First-principles data

With PBEsol, we obtain for MgLaZn2Cd (I-4m2) a formation energy of -0.27 eV/atom.

Calculations on Ca2HfNbSe6 (P4/mmm) with HSE06 (remark: doubtful: it includes the strain energy of another functional's geometry) yield a formation energy of -1.19 eV/atom.